DFT results

A15 Nb3Pt / LAK / cell volume V 145.7 Å³ / number of atoms in the cell 8
CsInCuSe2 (Cmme) / r2SCAN / unit cell volume 620.7 Å³ / number of formula units Z 4 / volume per atom 31.03 Å³
InBi (I4/m) / HISS / cell volume V 477.7 Å³ / number of atoms in the cell 16
Ti3Co2NiSi3 (Amm2) / PBEsol / unit cell volume 227.2 Å³ / number of atoms in the cell 18 / volume per atom 12.62 Å³
SnGeSi (Cm) / PBE / cell volume 316.1 Å³ / number of formula units Z 4
Mo2MnB3 (Cmcm) / r2SCAN / unit cell volume 235.9 Å³ / number of formula units Z 4
Sr5Mo5Si6 (Cm) / PBEsol / unit cell volume 741.3 Å³ / number of formula units Z 2
Al3InS4Se2 (Cm) / r2SCAN / volume of the conventional unit cell (20 atoms) 523.1 Å³
ordered PbZr0.5Ti0.5O3 (Amm2) / MACE-MPA-0 (machine-learned potential) (remark: doubtful: it relaxed to a cell whose proportions differ from the given one's by over 8%) / conventional cell volume (20 atoms) 297.6 Å³
Al2CO (R-3m) / r2SCAN / cell volume V (hexagonal axes) 237.6 Å³ / number of atoms in the cell 24
SrCaZnP2 (Cmc21) / HSE06 / unit cell volume (Z = 4) 469.5 Å³
C20H32CoN6O12 (P-1) / r²SCAN+rVV10 / conventional cell volume 631.9 Å³ / number of atoms in the cell 71